DFT results

AcCsS2 (P6_3/mmc) was studied in LDA, where its cell volume (Z = 2) equals 261.1 Å³.